DFT results

| compound | space group | system | theory | remark | result |
|---|---|---|---|---|---|
| Li3Sr2HgSb4 | P-4m2 | - | r²SCAN+rVV10 | - | computed electronic band gap Eg with SOC included 0.00 eV |
| Rh5Zn | P4/mmm | +1.6% biaxial strain in the (001) plane | DFT-HSE06 | - | lowest zone-center optical phonon frequency (negative if imaginary) 91.18 cm^-1 |
| ScCu8Ga3 | P3m1 | - | DFT-r2SCAN | - | N_3d(EF) of Sc in states/(eV·Sc atom) 0.43; N_3d(EF) of Cu in states/(eV·Cu atom) 0.071; N_4s(EF) of Ga in states/(eV·Ga atom) 0.094; N_4p(EF) of Ga in states/(eV·Ga atom) 0.24 |
| Y2NiIr3Si4 | P-4m2 | - | DFT-r2SCAN | - | Ni-site μ_spin magnitude (incl. SOC) 0.34 Bohr magnetons; net spin magnetisation including spin-orbit coupling 0.46 μB per formula unit |
| Zr4GeN2 | Cmcm | - | DFT-r2SCAN | - | shear modulus 95.8 GPa; elastic modulus 245 GPa; transverse contraction ratio 0.28; mass per unit volume 7.09 g/cm3; incompressibility K 182 GPa; universal anisotropy index A^U 0.31 |
| Ba2ZnN2 | I4/mmm | Zn vacancy (V_{Zn}), in the growth that favours it most | r²SCAN with HSE06 band edges | - | defect formation energy at the valence band maximum (q = +4) -1.30 eV; defect formation energy at the valence band maximum (q = +3) -1.32 eV; defect formation energy at the valence band maximum (q = +2) -0.94 eV; defect formation energy at the valence band maximum (q = 0) 1.34 eV |
| EuSe | Pm-3m | - | r²SCAN+rVV10 | - | shortest Eu–Se bond length 3.21 angstrom |
| Ba6PtTi5O18 | P3m1 | - | DFT-r2SCAN | - | shortest Ti–O bond length 1.88 angstrom; shortest Pt–O bond length 1.99 angstrom; shortest Ba–O bond length 2.77 angstrom |
| Pd6CuSb | P4/mmm | - | DFT-r2SCAN | - | ε2 at 3 eV excluding the intraband (Drude) term 12; ε2 at 5 eV excluding the intraband (Drude) term 5.9 |
| TiPdP | Pnma | - | DFT-r2SCAN | - | electric field gradient Vzz at Ti -1.84 ×10²¹ V/m²; quadrupole asymmetry parameter for titanium 0.09; Ti quadrupolar coupling constant CQ (absolute value) 11.0 MHz; highest Ti NQR frequency 2.35 MHz; electric field gradient Vzz at P 2.69 ×10²¹ V/m²; quadrupole asymmetry parameter for phosphorus 0.29 |
| MgZn | Pnma | - | DFT-r2SCAN | - | ωp 6.60 eV; root mean square (RMS) electron velocity on the Fermi surface 10.4 ×10⁵ m/s; ρ·λ 12.4 ×10⁻¹⁶ Ω m²; minimum plasma energy ħω_p 6.03 eV; largest principal plasma frequency 7.15 eV; resistivity scaling figure of merit ρλ for the best axis 11.0 ×10⁻¹⁶ Ω m² |
| FeNi5 | Cmmm | - | r²SCAN with spin–orbit coupling | - | spin magnetization μ₀M 1.20 T |
| CaCr3(P2O7)2 | P21/c | - | r²SCAN+U | - | electron effective mass along the c axis 7.0 mₑ |
| K2NaUCl6 | Fm-3m | - | DFT-PBEsol | - | volume per atom 31.0 Å^3/atom |
| Gd3CBr5 | P-1 | - | r²SCAN+rVV10 | - | electric field gradient Vzz at C -1.98 ×10²¹ V/m²; quadrupole asymmetry parameter for carbon 0.05 |
| Tl4NpTe4 | C2/m | - | r²SCAN+rVV10 | - | E_above_hull 31 meV atom⁻¹; E_coh 3.31 eV atom⁻¹; mass per unit volume 8.19 g/cm3; ΔEf with SOC -0.557 eV atom⁻¹ |
| LuTiF6 | Immm | - | r²SCAN+U | - | formation energy from the elements -4.00 eV atom⁻¹ |
| HgZnSe2 | Cm | - | r²SCAN+rVV10 and r²SCAN | - | elastic stiffness constant C11 97.3 GPa; elastic stiffness constant C12 37.6 GPa; elastic stiffness constant C13 45.9 GPa; elastic stiffness constant C22 88.7 GPa; elastic stiffness constant C23 49.8 GPa; elastic stiffness constant C33 88.5 GPa |
| ZrCrAs2 | P-3m1 | - | DFT-r2SCAN | - | bulk elastic modulus 106 GPa |
| Ca3CoNb2O9 | P21/c | - | r²SCAN+U | - | number of 3d electrons per cobalt atom in filled states 7.2; centre of gravity of the occupied Co 3d states with respect to the top of the valence band -2.43 eV; number of 4d electrons per niobium atom in filled states 2.6; centre of gravity of the occupied Nb 4d states with respect to the top of the valence band -4.23 eV; number of 2p electrons per oxygen atom in filled states 5.1; centre of gravity of the occupied O 2p states with respect to the top of the valence band -2.77 eV |
| Zn7S3Se4 | Imm2 | -1% biaxial strain in the (001) plane | DFT-PBEsol | - | volume per atom 20.8 Å^3/atom |
| SrNi2F6 | P-31m | - | DFT-r2SCAN | - | lattice parameter a 5.233 angstrom; c lattice constant 5.244 angstrom; mass per unit volume 4.260 g/cm3; mean distance to the closest neighbouring atom 2.052 angstrom |
| Sr6ZnAl | Cmmm | - | SevenNet-l3i5 (machine-learned potential) | - | formation energy from the elements -0.06 eV atom⁻¹ |
| Cs2LiGdCl6 elpasolite | - | - | DFT-HSE06 | - | computed minimum vertical gap between the valence and conduction bands 6.13 eV |
| MgAgInGa | R3m | - | DFT-r2SCAN | - | density of states at the Fermi energy 0.26 per eV per atom |
| RbNaSnTe5 | I4/mcm | - | r²SCAN+rVV10 | - | formation energy from the elements -0.60 eV atom⁻¹ |
| ZrNi4In | F-43m | (110) surface | DFT-r2SCAN | - | workfunction 4.27 eV |
| ScCoSi2 | Cmcm | - | DFT-r2SCAN | - | average imaginary part of the interband relative permittivity (800–2500 nm) 22 |
| Li2AgF4 | C2/c | (111) face | DFT-r2SCAN | - | surface energy per unit area 0.46 J/m² |
| ScMg3Zn8 | R3m | - | DFT-r2SCAN | - | mean net atomic charge of Sc from Bader analysis 1.43 e; mean net atomic charge of Mg from Bader analysis 1.55 e; mean net atomic charge of Zn from Bader analysis -0.76 e |
| Ru2AsP3 | Pm | - | DFT-r2SCAN | signs depend on the cell's orientation | electro-optic coefficient r23 -0.30 pm/V; electro-optic coefficient r42 -0.14 pm/V; electro-optic coefficient r51 -0.12 pm/V; electro-optic coefficient r53 -0.10 pm/V |
| LaMoN3 | R3c | - | HSE06 with spin–orbit coupling | - | intrinsic S at 900 K -213 uV/K |